The Li interstitial (Liᵢ) in WO₃ (tungstic oxide) (space group P2₁/c, No. 14) (in the growth that favours it most) was studied in r2SCAN with HSE06 band edges, where its formation energy ΔEf with the Fermi level at the center of the bandgap equals -1.14 eV.

CrV₂Te₂Se₄ (space group Pc, No. 7) was studied in r2SCAN+rVV10, where its E_f equals -0.60 eV per atom.

Cu₂SiO₃ (space group Cmc2₁, No. 36) was studied in HSE06, where its smallest HSE06 direct gap between the first and second conduction bands near the band edge (up to 5 eV) equals 2.16 eV.

Within r2SCAN, Au₂Al₂Sn (space group I4/mmm, No. 139) is found to have an Au 5d contribution to N(EF) in states per eV per Au atom of 0.098, an Al 3p contribution to N(EF) in states per eV per Al atom of 0.34, a Sn 5s contribution to N(EF) in states per eV per Sn atom of 0.066 and a Sn 5p contribution to N(EF) in states per eV per Sn atom of 0.47.

Cr₄PuSe₈ (space group R3̄m, No. 166) was studied in r2SCAN, where its density of states at the Fermi energy equals 0.66 per eV per atom.

Within r2SCAN+rVV10, an α-CaF₂(111)/tetragonal SnO₂(100) junction is found to have an ideal work of separation of 1.15 J/m^2, a shortest interatomic distance across the interface of 2.05 angstrom and an interface dipole barrier of -1.22 eV.

Within r2SCAN, Nd₂TiO₅ (space group Pnma, No. 62) (at 600 K) is found to have a cubic-to-harmonic force ratio in percent at classical thermal displacements of 20, a four-phonon share of heat-carrying phonon scattering in per cent of 9 and a percent of lattice heat conduction due to interband phonon tunneling of 23.

Within r2SCAN with spin–orbit coupling, Cr₂NiPt₅ (space group Pbam, No. 55) is found to have a magnetocrystalline anisotropy constant of 1.98 MJ/m³, a magnetocrystalline anisotropy energy of 0.47 meV per magnetic atom, a magnetocrystalline anisotropy field μ₀H_A of 11 T, a magnetic hardness parameter of 3.36, an upper limit of the energy product of 44 kJ/m³ and a total spin magnetisation (μ₀M_spin) of 0.47 T.

C₁₆H₁₀FNOS (space group P1̄, No. 2) was studied in r2SCAN+rVV10, where its theoretical band-gap energy equals 2.49 eV.

ZnAlVO₄ (space group Imma, No. 74) was studied in r2SCAN+U and HSE06, where its wavenumber of the highest-lying longitudinal polar phonon equals 769 cm⁻¹.

Within r2SCAN+rVV10, Sr₂OSe (space group P4/nmm, No. 129) is found to have a ΔE_hull of 71 meV atom⁻¹, a cohesive energy Ec of 5.00 eV per atom and a crystal density of 4.59 g/cm^3.

Within r2SCAN, Ir₂CuGe (space group Fm3̄m, No. 225) is found to have a theoretical band-gap energy of 0.00 eV.

Within r2SCAN, Sc₂WN₄ (space group Pbam, No. 55) is found to have a theoretical direct gap Eg^dir of 0.32 eV.

Within r2SCAN, K₄AtO₅ (space group I4, No. 79) is found to have an average electron effective mass of 5.50 mₑ.

Within r2SCAN, W₆Mn₇ (space group R3̄m, No. 166) is found to have an incompressibility of 186 GPa.

Within r2SCAN, Ti₄TaFe₅ (space group P4/mmm, No. 123) (remark: doubtful) is found to have an incompressibility of 38 GPa.